Simulation summary

Formula; Symmetry; Case; Theory; Remark; Result
Ba2TeF2; #139; -; r²SCAN+rVV10; -; magnetic moment 0.00 μB per atom
Mg5WRh6; Immm; -; r2SCAN; -; bulk elastic modulus 145 GPa
MnPt3Sb8; R-3; -; r2SCAN; -; elastic tensor component C15 0.1 GPa
Mg3VO4; #221; -; r²SCAN+U; -; cell volume per atom 9.6 Å^3/atom
cesium selenocyanate (CsSeCN); #62; -; r²SCAN and r²SCAN+rVV10; -; "ε_∞ 2.95; ionic part of the relative permittivity 2.17; index of refraction (n) 1.72; birefringence magnitude 0.165; sub-gap reflectivity R 0.070; electronic polarizability 10.2 Å³ per formula unit"
bilayer LiPH2O2; -; -; r²SCAN+rVV10; this method failed a lab check: normal stiffness; normal traction–separation stiffness 30.5 GPa/nm
RhIrIn2; #47; -; HSE06; -; calculated E_gap 0.00 eV
Ni3B(010) [Pnma] on top of BeO(10-10) [P63mc]; -; -; r²SCAN+rVV10; -; "shortest interfacial contact distance 1.93 angstrom; potential step due to the interface dipole 0.60 eV"
CaLaIr4As4; P4/mmm; +3% biaxial strain in the (001) plane; EV93; -; density of states within about 0.2 eV of the Fermi energy 0.592 states/eV per atom
K2CeU2S6; #12; -; r²SCAN+rVV10; -; magnetic moment 0.55 μB per atom
TiNi2Pd2Cu3; #99; -; PBEsol; -; density of states within about 0.2 eV of the Fermi energy 0.313 states/eV per atom
KVHFI2; #47; -; TASK; -; "density of states within about 0.2 eV of the Fermi energy 0.587 states/eV per atom; spin polarization near the Fermi level 100 %; maximum site-projected spin moment 2.153 μ_B"
Li3Y3SnS8; R-3m; -; r2SCAN; -; "shortest Sn–S distance 2.59 angstrom; shortest Li–S distance 2.69 angstrom; shortest Y–S distance 2.71 angstrom"
Sn(SO4)2·2H2O; P21/c; 119Sn Mössbauer spectrum; r²SCAN+rVV10; -; "tin isomer shift referenced to SnO2 or CaSnO3 -0.12 mm/s; quadrupolar splitting for Sn -0.33 mm/s; main component V_zz of the EFG tensor at Sn 3.58 ×10²¹ V/m²; η_Q(Sn) 0.87"
ZrCu2; #63; -; r2SCAN; -; D(E_F) 0.28 per eV per atom
CaYPd4Ga2; P-6m2; -; r2SCAN; -; "free-carrier plasma frequency 5.38 eV; √⟨v_F²⟩ 6.62 ×10⁵ m/s; resistivity–mean free path product (ρλ) 12.1 ×10⁻¹⁶ Ω m²; ω_p,min 4.03 eV; highest plasma frequency ω_p in any direction 5.94 eV; ρλ product along the best axis 10.1 ×10⁻¹⁶ Ω m²"
ordered TiS1.5Te0.5; #156; -; rVV10; -; "density of states within about 0.2 eV of the Fermi energy 0.400 states/eV per atom; VRH shear modulus G 22.63 GPa; Young's modulus (Voigt–Reuss–Hill average) 56.87 GPa; elastic tensor component C11 112.1 GPa; elastic tensor component C12 28.96 GPa; elastic tensor component C13 14.04 GPa"
Cr2Co4P3; Pnma; -; r2SCAN; -; "energy relative to competing phases 1 meV/atom; E_coh 4.53 eV/atom; D(E_F) 0.52 per eV per atom"
W3TeO12; P1; -; r2SCAN; -; "shortest W–O distance 1.78 angstrom; shortest Te–O distance 1.91 angstrom"
CaScAu4Zn2; #166; -; r2SCAN; -; "elastic tensor component C11 142 GPa; elastic tensor component C12 83.5 GPa; elastic tensor component C13 58.2 GPa; elastic tensor component C33 65.9 GPa; elastic tensor component C44 28.9 GPa; elastic tensor component C14 -16.4 GPa"
Sr3ZnO4; #121; -; PBEsol; -; "lowest Γ-point phonon frequency excluding acoustic modes (imaginary reported as negative) 107.6 cm^-1; mean clamped-ion dielectric constant 4.027; zero-frequency electronic refractive index (directional average) 2.007; birefringence (n_e − n_o) -0.100"
CsNa2Pb2Br7; I4/mmm; -; HSE06; -; "calculated minimum direct band gap 2.60 eV; calculated E_g (with SOC) 1.60 eV; calculated smallest same-k valence-to-conduction gap with SOC 1.60 eV"
Ti2TaSb; #123; -; MACE-MPA-0 (machine-learned potential); -; "elastic tensor component C44 67.69 GPa; ν_H 0.337; aggregate compressional wave velocity V_P 4.679 km s⁻¹; polycrystalline shear wave velocity 2.318 km s⁻¹; elastic Debye temperature θ_D 294.7 K"
BaYAuTeSe2; #63; -; HSE06; -; calculated E_gap 1.56 eV